Task: estimate the r²SCAN result for tetragonal Al2Ir2CoMnHf2 (#115).
Answer: Fermi-level DOS including spin-orbit effects 0.31 per eV per atom and cohesive energy with SOC 5.78 eV per atom